formula; space group; case; experiment; method; remark; result
CeFeGe₃; I4mm; -2% uniaxial strain along [001]; -; DFT (r2SCAN); -; lowest optical phonon at the zone centre (negative if imaginary) 105.2 cm⁻¹
BeMgTe₄Zn₂; R3m; -; -; DFT-PBEsol; -; "lowest optical phonon at the zone centre (negative if imaginary) 31.59 cm⁻¹; mean electronic relative permittivity 7.765; long-wavelength refractive index (mean over directions) 2.787"
Ga₄SSe₂Te; Pm; -; -; HSE06+D3(BJ); -; lowest optical phonon at the zone centre (negative if imaginary) 57.35 cm⁻¹
BaMgCu2P2; P-3m1; -1% biaxial strain in the (11-20) plane; -; PET-MAD-S 1.6 (machine-learned potential); -; lowest optical phonon at the zone centre (negative if imaginary) 89.30 cm⁻¹
C₄Si₃Ti; Amm2; -; -; PET-OMAD-S (machine-learned potential); -; lowest optical phonon at the zone centre (negative if imaginary) 175.1 cm⁻¹
Al₃As₄Ga₂P; Imm2; -; -; DFT-PBEsol; -; lowest optical phonon at the zone centre (negative if imaginary) 65.32 cm⁻¹
Al3PAsSb; Cm; -; -; PET-OMat-S+D3(BJ) (machine-learned potential); -; lowest optical phonon at the zone centre (negative if imaginary) 38.28 cm⁻¹
S₂Zr; P6₃mc; on the lattice of VS2; -; r²SCAN+rVV10; -; lowest optical phonon at the zone centre (negative if imaginary) 39.21 cm⁻¹
OSc₆; P3̄1m; -1.5% uniaxial strain along [0001]; -; DFT-PBEsol; -; lowest optical phonon at the zone centre (negative if imaginary) 157.0 cm⁻¹
SO3; P21/c; +0.75% biaxial strain in the (001) plane; -; rVV10; -; lowest optical phonon at the zone centre (negative if imaginary) 46.18 cm⁻¹
TaTiZn; P4/nmm; -; -; MACE-MPA-0 (machine-learned potential); -; lowest optical phonon at the zone centre (negative if imaginary) 77.61 cm⁻¹
O₂Si; P2₁/c; -; "O2Si (amorphous): electronic permittivity = 2.13; O2Si (amorphous, fused silica glass): refractive index = 1.458 (at 589 nm)"; r²SCAN+D3(BJ)-ATM; -; "lowest optical phonon at the zone centre (negative if imaginary) 52.63 cm⁻¹; mean electronic relative permittivity 2.269; long-wavelength refractive index (mean over directions) 1.506"
CSe₂; Cmce; at 6 GPa; -; PBEsol+D3(BJ); -; lowest optical phonon at the zone centre (negative if imaginary) 69.24 cm⁻¹
Ag₂O₆SiTe; R3; -; -; DFT-PBEsol; -; lowest optical phonon at the zone centre (negative if imaginary) 76.81 cm⁻¹
Cu2SiSe3; Imm2; at 1 GPa; -; PET-OMat-S (machine-learned potential); -; lowest optical phonon at the zone centre (negative if imaginary) 54.26 cm⁻¹
MnP-type PtSi; -; -; -; DFT (r2SCAN); -; lowest optical phonon at the zone centre (negative if imaginary) -28.63 cm⁻¹
MoS₄Zr; Pmmn; +3.6% uniaxial strain along [100]; -; rVV10; -; lowest optical phonon at the zone centre (negative if imaginary) 24.34 cm⁻¹
B₂CuPt; I4̄m2; at 4.5 GPa; -; PET-MAD-S 1.6 (machine-learned potential); -; lowest optical phonon at the zone centre (negative if imaginary) 133.6 cm⁻¹
AlAs₂In₄Sb₃; Imm2; -; -; SevenNet-0 (machine-learned potential); -; lowest optical phonon at the zone centre (negative if imaginary) 37.03 cm⁻¹
InBiO4; P2/c; +3% biaxial strain in the (001) plane; -; SOGGA11; -; lowest optical phonon at the zone centre (negative if imaginary) 92.61 cm⁻¹
ordered Sc₀.₅Al₀.₅N; R3m; +3% biaxial strain in the (0001) plane, other dimensions held; -; DFT-PBEsol; -; lowest optical phonon at the zone centre (negative if imaginary) 175.7 cm⁻¹
BaNi₂O₇Pb₂; I4/mmm; -; -; hybrid DFT (HSE06); not the ground state; lowest optical phonon at the zone centre (negative if imaginary) 63.67 cm⁻¹